DFT results

| Compound | Symmetry | Case | Method | Remark | Result |
|---|---|---|---|---|---|
| Bi6TeO12 | R-3 | - | r2SCAN | - | conduction-band density-of-states effective mass 4.0 m₀; NC (300 K) 2e+20 cm^-3; spacing of the two lowest CBs 0.73 eV; effective mass of holes 1.8 m₀; density-of-states mass md* for holes 5.0 m₀; hole effective density of states (Nv) at 300 K 2.8e+20 cm^-3 |
| AgVOF4 | P21/c | - | r2SCAN + SOC | The holes are so heavy that they may hop rather than move in bands, which the calculation assumes | intrinsic carrier concentration at 900 K 9.5e+16 cm^-3 |
| LiBa3Os2O9 | P63/mmc | - | r2SCAN | - | single-crystal elastic constant C11 142 GPa; single-crystal elastic constant C12 81.1 GPa; single-crystal elastic constant C13 51.0 GPa; single-crystal elastic constant C33 194 GPa; single-crystal elastic constant C44 33.3 GPa |
| NpNiBaO6 | C2 | - | r2SCAN+U | - | highest lattice vibrational frequency 706 cm-1; ωLO,max at Γ 706 cm-1; first moment of the normalized phonon density of states 314 cm-1; Debye temperature θD from the average phonon frequency 602 K; largest frequency gap in the phonon band structure 23 cm-1; vibrational energy at 0 K 58.3 meV/atom |
| Bi4MgBa2Li3 | P-4m2 | - | r2SCAN+rVV10 | - | electric field gradient Vzz at Ba 2.81 ×10²¹ V/m²; η of the EFG at Ba 0.51; Ba quadrupolar coupling magnitude 16.0 MHz; Ba NQR frequency ν_NQR (highest line) 8.36 MHz; electric field gradient Vzz at Mg 0.15 ×10²¹ V/m²; η of the EFG at Mg 0.00 |
| SnAgLa2 | Fm-3m | 119Sn Mössbauer spectrum | r2SCAN | - | isomer shift (IS) at the Sn site relative to CaSnO3 or SnO2 1.98 mm/s; Mössbauer quadrupole splitting of tin 0.00 mm/s |
| Ga3Au4ScSr2 | P-4m2 | - | r2SCAN | - | occupation n_4p per Ga atom 2.7; mean energy of the filled gallium 4p states measured from the Fermi level -2.79 eV |
| crystalline Hf3NbN4 on amorphous HfO2 | - | - | r2SCAN | a learned potential made the glass | vacuum work function of the electrode cleaved from the insulator 2.722 eV; work per unit area to separate the interface without relaxation 2.599 J/m^2 |
| SrIn2SnCl6 | R3 | 119Sn Mössbauer spectrum | r2SCAN+rVV10 | - | isomer shift (IS) at the Sn site relative to CaSnO3 or SnO2 4.11 mm/s; Mössbauer quadrupole splitting of tin 0.34 mm/s; electric field gradient Vzz at Sn -4.05 ×10²¹ V/m²; η of the EFG at Sn 0.00 |
| DyRbS2 | R-3m | - | r2SCAN+rVV10 | 4f levels left out | hull distance 0.0 meV/atom; D_calc 4.83 g/cm^3 |
| BiLuSrBaO6 | Pc | - | r2SCAN | - | electric field gradient Vzz at Bi 2.10 ×10²¹ V/m²; η of the EFG at Bi 0.65; Bi quadrupolar coupling magnitude 21.4 MHz; Bi NQR frequency ν_NQR (highest line) 3.45 MHz |
| VZnF5 | C2/c | - | r2SCAN | - | theoretical electronic gap between occupied and empty levels 1.028 eV |
| AlZnIrTi | F-43m | electrons | HSE06 + SOC | - | highest power factor normalised by the relaxation time at 300 K 17 ×10¹⁰ W/(m K² s); highest power factor normalised by the relaxation time at 600 K 51 ×10¹⁰ W/(m K² s); highest power factor normalised by the relaxation time at 900 K 83 ×10¹⁰ W/(m K² s) |
| YCu4Au3O12 | Im-3 | - | r2SCAN | - | shear elastic modulus 99.4 GPa; modulus of elasticity in tension 256 GPa; Poisson coefficient 0.29; D_calc 9.06 g/cm^3; bulk modulus 200 GPa; universal elastic anisotropy (AU) 0.00 |
| Ba2NaO6I | I4/mmm | F_O, substitution level 1/18 | r2SCAN | - | substitutional energy -0.53 eV |
| PdBaS | I4/mmm | - | r2SCAN | - | atomic volume 28.9 Å³/atom |